{"compound": "YMo2Fe5Co5", "space_group": "P-1", "method": "r2SCAN", "volume of the conventional unit cell [Å³]": 172.5, "number of formula units Z": 1, "volume per atom [Å³]": 13.27}
{"compound": "Rh1 Ru2", "space_group": "No. 194", "method": "vdW-DF-cx", "volume of the conventional unit cell (Z = 2) [Å³]": 80.76}
{"compound": "Fe2 Mg1 P2", "space_group": "No. 139", "method": "PBE", "volume of the conventional unit cell [Å³]": 129.8, "number of atoms in the cell": 10, "volume per atom [Å³]": 12.98}
{"compound": "Ge1 Li2 Ra1 Se4", "space_group": "No. 121", "method": "PET-MAD-S 1.6 (machine-learned potential)", "volume of the conventional unit cell (16 atoms) [Å³]": 439.0}
{"compound": "Al2 As1 P1", "space_group": "No. 160", "method": "PBE", "volume of the conventional unit cell (hexagonal axes) [Å³]": 266.5, "number of atoms in the cell": 12, "volume per atom [Å³]": 22.21}
{"compound": "N1 Nb1", "space_group": "No. 186", "method": "PET-MAD-S 1.6 (machine-learned potential)", "volume of the conventional unit cell [Å³]": 52.32, "number of formula units Z": 2}
{"compound": "Ca3 Pb1 Te4", "space_group": "No. 221", "method": "PBEsol", "volume of the conventional unit cell (8 atoms) [Å³]": 256.4}
{"compound": "Hf1 O2", "space_group": "No. 137", "method": "LDA", "volume of the conventional unit cell (6 atoms) [Å³]": 63.12, "volume per atom [Å³]": 10.52}
{"compound": "Al3 B1 P4", "space_group": "No. 215", "method": "vdW-DF-C09", "volume of the conventional unit cell [Å³]": 147.3, "number of formula units Z": 1}
{"compound": "Br3 Na2", "space_group": "No. 167", "method": "PBEsol", "volume of the conventional unit cell (hexagonal axes) [Å³]": 837.1, "number of atoms in the cell": 30}
{"compound": "SnHfO4", "space_group": "Cmmm", "method": "PBEsol", "volume of the conventional unit cell (12 atoms) [Å³]": 148.4}
{"compound": "Ir1 Ru1 Sn1 Ti1", "space_group": "No. 44", "method": "SG4", "volume of the conventional unit cell (8 atoms) [Å³]": 122.8, "volume per atom [Å³]": 15.35}
{"compound": "Mo1 Se14 V6", "space_group": "No. 176", "method": "r2SCAN+D4", "volume of the conventional unit cell (42 atoms) [Å³]": 873.6}
{"compound": "C1 N2 Ti2 V1", "space_group": "No. 139", "method": "r2SCAN", "volume of the conventional unit cell (Z = 2) [Å³]": 112.6, "volume per atom [Å³]": 9.380}
{"compound": "Al1 Cu2 Rh1", "space_group": "No. 139", "method": "MACE-MPA-0 (machine-learned potential)", "volume of the conventional unit cell (8 atoms) [Å³]": 104.7}
{"compound": "Mo4 Se5 Te3", "space_group": "No. 156", "method": "PET-OMat-S+D3(BJ) (machine-learned potential)", "volume of the conventional unit cell [Å³]": 255.3, "number of formula units Z": 1}
{"compound": "Hg1 Mg1 Se1 Te1", "space_group": "No. 25", "method": "LDA", "volume of the conventional unit cell [Å³]": 121.2, "number of atoms in the cell": 4}
{"compound": "CdI2-type TiCl₂", "method": "r2SCAN+U+rVV10", "volume of the conventional unit cell (3 atoms) [Å³]": 68.85}
{"compound": "cubic diamond (C)", "method": "PBEsol", "volume of the conventional unit cell (8 atoms) [Å³]": 45.77}
{"compound": "Li3 Te4 V1", "space_group": "No. 215", "method": "PBEsol", "volume of the conventional unit cell [Å³]": 270.2, "number of atoms in the cell": 8, "volume per atom [Å³]": 33.78}
{"compound": "C2 Si1 Zr1", "space_group": "No. 156", "method": "SCAN", "volume of the conventional unit cell (4 atoms) [Å³]": 53.25}
{"compound": "Ta1 U2", "space_group": "No. 191", "method": "r2SCAN", "volume of the conventional unit cell (3 atoms) [Å³]": 57.41}
{"compound": "Ti4Ga3Al", "space_group": "Pmmm", "method": "PBEsol", "volume of the conventional unit cell (8 atoms) [Å³]": 122.0, "volume per atom [Å³]": 15.25}
{"compound": "Al3 As3 Ga1 Sb1", "space_group": "No. 38", "method": "MACE-MPA-0 (machine-learned potential)", "volume of the conventional unit cell [Å³]": 399.0, "number of formula units Z": 2, "volume per atom [Å³]": 24.94}